Computed values

FeWN₂ [P6̄m2] by SevenNet-l3i5 (machine-learned potential) -> cell volume V 79.82 Å³, number of atoms in the cell 8
Mn₃Co₂₀C₆ [Fm3̄m] by DFT-PBE -> unit cell volume (Z = 4) 1103 Å³, volume per atom 9.510 Å³
TlCoMn₂O₆ [P3̄1m] by DFT (r2SCAN) -> cell volume V 137.5 Å³, number of formula units Z 1
Mg2SnSiO6 [R3] by SevenNet-0 (machine-learned potential) -> volume of the conventional unit cell (hexagonal axes, 30 atoms) 310.9 Å³
KLiZnTe₂ [I4̄m2] by PET-OMat-S (machine-learned potential) -> unit-cell volume 294.5 Å³, number of atoms in the cell 10
Ba₂VO₄ [I4/mmm] by HSE03 -> unit-cell volume (Z = 2) 210.9 Å³
In2PBr [Pmn21] by PET-OMat-S+D3(BJ) (machine-learned potential) -> unit-cell volume 231.4 Å³, number of formula units Z 2
SrHfAs6 [Cm] by DFT-PBE -> unit cell volume 364.7 Å³, number of formula units Z 2
Sr₂PdAg [P4/mmm] by hybrid DFT (HSE06) -> unit cell volume 114.3 Å³, number of formula units Z 1
Y-124 (Ba₂YCu₄O₈) by r²SCAN+U -> volume of the conventional unit cell 407.1 Å³, number of atoms in the cell 30, volume per atom 13.57 Å³
BaRuO4 [I41/amd] by DFT (r2SCAN) -> volume of the unit cell 453.4 Å³, number of formula units Z 4
MnGaAl [P4/nmm] by DFT (r2SCAN) -> volume of the unit cell (6 atoms) 87.24 Å³